First-principles data

Calculations on Ba3B6O11(OH)2 (Pc) with r²SCAN (remark: without LO-TO splitting) yield a top zone-centre optical mode of 3432 cm⁻¹.